Computed values

* RuK₂Cl₄F₂ (space group C2/m): r2SCAN critical temperature for antiferromagnetic order 17 K, magnetic ordering temperature in the mean-field approximation 25 K, paramagnetic Curie–Weiss temperature -28 K, magnon bandwidth W 6.8 meV, fastest spin-wave speed 4.4 km/s, lowest magnon velocity 2.2 km/s
* CdCoSnO4 (space group Imma): r2SCAN+U critical temperature for antiferromagnetic order 6.0 K, magnetic ordering temperature in the mean-field approximation 12 K, paramagnetic Curie–Weiss temperature -28 K, magnon bandwidth W 3.4 meV, fastest spin-wave speed 2.0 km/s
* TiMn₃MgO₈ (space group C2/m): r2SCAN+U critical temperature for antiferromagnetic order 46 K, magnetic ordering temperature in the mean-field approximation 99 K, paramagnetic Curie–Weiss temperature -21 K, magnon bandwidth W 37 meV, fastest spin-wave speed 2.7 km/s, lowest magnon velocity 1.5 km/s
* CrPdSbO₆ (space group P4₂nm): r2SCAN+U critical temperature for antiferromagnetic order 11 K, magnetic ordering temperature in the mean-field approximation 16 K, paramagnetic Curie–Weiss temperature -21 K, magnon bandwidth W 3.4 meV, fastest spin-wave speed 1.3 km/s
* C₁₀H₆Cu₃N₁₆O₄ (space group P2₁/c): r2SCAN+rVV10 critical temperature for antiferromagnetic order 8.8 K, magnetic ordering temperature in the mean-field approximation 47 K, paramagnetic Curie–Weiss temperature -9.9 K, magnon bandwidth W 35 meV, fastest spin-wave speed 9.5 km/s
* MnGe2Te2F2 (space group P-4m2): r2SCAN critical temperature for antiferromagnetic order 150 K, magnetic ordering temperature in the mean-field approximation 325 K, paramagnetic Curie–Weiss temperature -418 K, magnon bandwidth W 34 meV, fastest spin-wave speed 15 km/s, lowest magnon velocity 3.7 km/s
* RuAg₂CaF₈ (space group P2/m): r2SCAN critical temperature for antiferromagnetic order 7.0 K, magnetic ordering temperature in the mean-field approximation 10 K, paramagnetic Curie–Weiss temperature -5.2 K, magnon bandwidth W 3.4 meV, fastest spin-wave speed 1.9 km/s, lowest magnon velocity 0.76 km/s
* SrLaFeTiO6 (space group F-43m): r2SCAN+U critical temperature for antiferromagnetic order 54 K, magnetic ordering temperature in the mean-field approximation 74 K, paramagnetic Curie–Weiss temperature -101 K, magnon bandwidth W 9.0 meV, fastest spin-wave speed 6.2 km/s
* MnAgCl₅ (space group Cc): r2SCAN+U+rVV10 critical temperature for antiferromagnetic order 70 K, magnetic ordering temperature in the mean-field approximation 128 K, paramagnetic Curie–Weiss temperature -120 K
* CrSbO₄ (chromium antimonate) (space group I4̄m2): r2SCAN+U critical temperature for antiferromagnetic order 6.8 K, magnetic ordering temperature in the mean-field approximation 17 K, paramagnetic Curie–Weiss temperature 8.6 K
* VMgP₂O₇ (space group P1̄): r2SCAN+U critical temperature for antiferromagnetic order 4.0 K, magnetic ordering temperature in the mean-field approximation 7.4 K, paramagnetic Curie–Weiss temperature -5.3 K, magnon bandwidth W 1.5 meV, fastest spin-wave speed 0.55 km/s, lowest magnon velocity 0.29 km/s
* CoMg₂Br₆ (space group P3̄1m): r2SCAN+U+rVV10 critical temperature for antiferromagnetic order 3.7 K, magnetic ordering temperature in the mean-field approximation 5.1 K, paramagnetic Curie–Weiss temperature -5.1 K, magnon bandwidth W 0.88 meV
* MoCrSr₂O₆ (space group C2/m): r2SCAN+U critical temperature for antiferromagnetic order 242 K, magnetic ordering temperature in the mean-field approximation 337 K, paramagnetic Curie–Weiss temperature -282 K, magnon bandwidth W 131 meV, fastest spin-wave speed 29 km/s, lowest magnon velocity 20 km/s
* ScCo4P2 (space group P42/mnm): r2SCAN critical temperature for antiferromagnetic order 450 K, magnetic ordering temperature in the mean-field approximation 625 K, paramagnetic Curie–Weiss temperature 357 K, magnon bandwidth W 605 meV, fastest spin-wave speed 43 km/s, lowest magnon velocity 32 km/s
* Cu₂MgP₂O₈ (space group C2): r2SCAN+U critical temperature for antiferromagnetic order 8.5 K, magnetic ordering temperature in the mean-field approximation 26 K, paramagnetic Curie–Weiss temperature -11 K
* Na3Fe2SbO6 (space group C2/m): r2SCAN+U critical temperature for antiferromagnetic order 9.0 K, magnetic ordering temperature in the mean-field approximation 27 K, paramagnetic Curie–Weiss temperature 12 K, magnon bandwidth W 5.8 meV, fastest spin-wave speed 0.64 km/s, lowest magnon velocity 0.12 km/s
* Fe₃Pb₄O₈Br (space group P4/mmm): r2SCAN critical temperature for antiferromagnetic order 582 K, magnetic ordering temperature in the mean-field approximation 1030 K, paramagnetic Curie–Weiss temperature -1040 K, magnon bandwidth W 123 meV, fastest spin-wave speed 39 km/s, lowest magnon velocity 6.2 km/s
* AcCrUO6 (space group P-31c): r2SCAN+U critical temperature for antiferromagnetic order 1.8 K, magnetic ordering temperature in the mean-field approximation 2.1 K, paramagnetic Curie–Weiss temperature -0.012 K, magnon bandwidth W 0.45 meV, fastest spin-wave speed 0.15 km/s
* RuOF2 (space group Pca21): r2SCAN+rVV10 critical temperature for antiferromagnetic order 216 K, magnetic ordering temperature in the mean-field approximation 595 K, paramagnetic Curie–Weiss temperature -694 K, magnon bandwidth W 174 meV, fastest spin-wave speed 65 km/s
* MoCsH₂Cl₈ (space group P1̄): r2SCAN+U+rVV10 critical temperature for antiferromagnetic order 2.3 K, magnetic ordering temperature in the mean-field approximation 4.2 K, paramagnetic Curie–Weiss temperature 0.30 K, magnon bandwidth W 3.4 meV, fastest spin-wave speed 1.1 km/s, lowest magnon velocity 0.22 km/s
* MoYRa₂O₆ (space group Immm): r2SCAN+U critical temperature for antiferromagnetic order 6.9 K, magnetic ordering temperature in the mean-field approximation 10 K, paramagnetic Curie–Weiss temperature -16 K, magnon bandwidth W 6.7 meV, fastest spin-wave speed 5.6 km/s, lowest magnon velocity 1.1 km/s
* FeSiO3 (space group P21/c): r2SCAN+U critical temperature for antiferromagnetic order 23 K, magnetic ordering temperature in the mean-field approximation 50 K, paramagnetic Curie–Weiss temperature 34 K, magnon bandwidth W 12 meV, fastest spin-wave speed 0.52 km/s, lowest magnon velocity 0.41 km/s; vs expt.: FeSiO3 (orthoferrosilite, Pbca): Curie-Weiss temperature = 27.4 K; FeSiO3 (orthopyroxene, Pbca): Néel temperature = 37 K (Mössbauer spectroscopy)
* BiSc₂Y₂P (space group I4mm): r2SCAN critical temperature for antiferromagnetic order 237 K, magnetic ordering temperature in the mean-field approximation 395 K, magnon bandwidth W 729 meV
* PdHgF₄ (space group P2₁/c): r2SCAN critical temperature for antiferromagnetic order 116 K, magnetic ordering temperature in the mean-field approximation 218 K, paramagnetic Curie–Weiss temperature -229 K, magnon bandwidth W 56 meV, fastest spin-wave speed 24 km/s, lowest magnon velocity 5.5 km/s
* TaCoSr₃O₇ (space group Aea2): r2SCAN critical temperature for antiferromagnetic order 236 K, magnetic ordering temperature in the mean-field approximation 557 K, paramagnetic Curie–Weiss temperature -495 K, magnon bandwidth W 87 meV, fastest spin-wave speed 33 km/s
* CrGeSe₃ (space group P2₁/m): r2SCAN critical temperature for antiferromagnetic order 376 K, magnetic ordering temperature in the mean-field approximation 572 K, paramagnetic Curie–Weiss temperature 106 K, magnon bandwidth W 146 meV, fastest spin-wave speed 45 km/s, lowest magnon velocity 6.4 km/s